Calculated properties

Compound, Space group, System, Method, Remark, Result
monoclinic Ag2HgSiTe2Se2, C2, conduction-band electrons, r2SCAN+SOC, "The undoped crystal's own electrons and holes change the coefficient by 10 μV/K or more up to 10¹⁹ per cm³ at 900 K, and the second set's often at heavier doping and lower temperature too. Those values hang on the gap, and on giving electrons and holes the same relaxation time. r2SCAN usually makes a gap too narrow. HSE06 gives these bands a gap of 0.88 eV", Seebeck coefficient at 300 K (doping 1e+18 per cm³) -241 μV/K; Seebeck coefficient at 300 K (doping 1e+19 per cm³) -97 μV/K; Seebeck coefficient at 300 K (doping 1e+20 per cm³) -70 μV/K
InGa7O12, P-1, electrons, r2SCAN+SOC, -, Seebeck coefficient at 300 K (doping 1e+18 per cm³) -319 μV/K; Seebeck coefficient at 300 K (doping 1e+19 per cm³) -140 μV/K; Seebeck coefficient at 300 K (doping 1e+20 per cm³) -37 μV/K
trigonal BiPtSbO6, P-31c, holes, HSE06+SOC, -, Seebeck coefficient at 300 K (doping 1e+18 per cm³) 669 μV/K; Seebeck coefficient at 300 K (doping 1e+19 per cm³) 471 μV/K; Seebeck coefficient at 300 K (doping 1e+20 per cm³) 275 μV/K; Seebeck coefficient at 300 K (doping 1e+21 per cm³) 90 μV/K
monoclinic SnSe5, C2/m, conduction-band electrons, HSE06+SOC, -, Seebeck coefficient at 300 K (doping 1e+18 per cm³) -406 μV/K; Seebeck coefficient at 300 K (doping 1e+19 per cm³) -216 μV/K; Seebeck coefficient at 300 K (doping 1e+20 per cm³) -87 μV/K; Seebeck coefficient at 300 K (doping 1e+21 per cm³) -26 μV/K
triclinic Cd(N2H5)2(SO4)2, P-1, conduction-band electrons, HSE06+SOC, -, Seebeck coefficient at 300 K (doping 1e+18 per cm³) -472 μV/K; Seebeck coefficient at 300 K (doping 1e+19 per cm³) -277 μV/K; Seebeck coefficient at 300 K (doping 1e+20 per cm³) -108 μV/K; Seebeck coefficient at 300 K (doping 1e+21 per cm³) -25 μV/K
tetragonal Pt3Sb, I4/mmm, holes, HSE06+SOC, -, Seebeck coefficient at 300 K (doping 1e+18 per cm³) -5 μV/K; Seebeck coefficient at 300 K (doping 1e+19 per cm³) -5 μV/K; Seebeck coefficient at 300 K (doping 1e+20 per cm³) -5 μV/K; Seebeck coefficient at 300 K (doping 1e+21 per cm³) -1 μV/K
BaGeN2, Cmce, electrons, HSE06+SOC, -, Seebeck coefficient at 300 K (doping 1e+18 per cm³) -356 μV/K; Seebeck coefficient at 300 K (doping 1e+19 per cm³) -171 μV/K; Seebeck coefficient at 300 K (doping 1e+20 per cm³) -49 μV/K; Seebeck coefficient at 300 K (doping 1e+21 per cm³) -48 μV/K
Ca3P4, Fdd2, electrons, HSE06+SOC, -, Seebeck coefficient at 300 K (doping 1e+18 per cm³) -550 μV/K; Seebeck coefficient at 300 K (doping 1e+19 per cm³) -354 μV/K; Seebeck coefficient at 300 K (doping 1e+20 per cm³) -173 μV/K; Seebeck coefficient at 300 K (doping 1e+21 per cm³) -42 μV/K
columbite-type MgV2O6, -, conduction-band electrons, r2SCAN+SOC, "The electrons are so heavy that they may hop rather than move in bands, which the calculation assumes", Seebeck coefficient at 300 K (doping 1e+18 per cm³) -729 μV/K; Seebeck coefficient at 300 K (doping 1e+19 per cm³) -531 μV/K; Seebeck coefficient at 300 K (doping 1e+20 per cm³) -335 μV/K; Seebeck coefficient at 300 K (doping 1e+21 per cm³) -158 μV/K
orthorhombic SrYAgSe2S, Cmcm, holes, r2SCAN+SOC, -, Seebeck coefficient at 300 K (doping 1e+18 per cm³) 473 μV/K; Seebeck coefficient at 300 K (doping 1e+19 per cm³) 283 μV/K; Seebeck coefficient at 300 K (doping 1e+20 per cm³) 133 μV/K; Seebeck coefficient at 300 K (doping 1e+21 per cm³) 52 μV/K
orthorhombic BaMgSnSb2, Cmc21, holes, HSE06+SOC, -, Seebeck coefficient at 300 K (doping 1e+18 per cm³) -2 μV/K; Seebeck coefficient at 300 K (doping 1e+19 per cm³) -2 μV/K; Seebeck coefficient at 300 K (doping 1e+20 per cm³) -2 μV/K; Seebeck coefficient at 300 K (doping 1e+21 per cm³) 5 μV/K
orthorhombic RbCu2Br3, Cmcm, holes, r2SCAN+SOC, "The holes are so heavy that they may hop rather than move in bands, which the calculation assumes", Seebeck coefficient at 300 K (doping 1e+18 per cm³) 768 μV/K; Seebeck coefficient at 300 K (doping 1e+19 per cm³) 569 μV/K; Seebeck coefficient at 300 K (doping 1e+20 per cm³) 372 μV/K; Seebeck coefficient at 300 K (doping 1e+21 per cm³) 182 μV/K
hexagonal BaReH9, P63/mmc, conduction-band electrons, r2SCAN+SOC, -, Seebeck coefficient at 300 K (doping 1e+18 per cm³) -544 μV/K; Seebeck coefficient at 300 K (doping 1e+19 per cm³) -347 μV/K; Seebeck coefficient at 300 K (doping 1e+20 per cm³) -162 μV/K
tetragonal AgIn2AsTe2, I-4m2, holes, HSE06+SOC, -, Seebeck coefficient at 300 K (doping 1e+18 per cm³) 353 μV/K; Seebeck coefficient at 300 K (doping 1e+19 per cm³) 198 μV/K; Seebeck coefficient at 300 K (doping 1e+20 per cm³) 100 μV/K; Seebeck coefficient at 300 K (doping 1e+21 per cm³) 40 μV/K
cation-ordered orthorhombic ZnTiN2, -, holes, r2SCAN+SOC, -, Seebeck coefficient at 300 K (doping 1e+18 per cm³) 698 μV/K; Seebeck coefficient at 300 K (doping 1e+19 per cm³) 499 μV/K; Seebeck coefficient at 300 K (doping 1e+20 per cm³) 303 μV/K; Seebeck coefficient at 300 K (doping 1e+21 per cm³) 120 μV/K
CaTa2O6, Pm-3, electrons, HSE06+SOC, -, Seebeck coefficient at 300 K (doping 1e+18 per cm³) -498 μV/K; Seebeck coefficient at 300 K (doping 1e+19 per cm³) -303 μV/K; Seebeck coefficient at 300 K (doping 1e+20 per cm³) -138 μV/K; Seebeck coefficient at 300 K (doping 1e+21 per cm³) -48 μV/K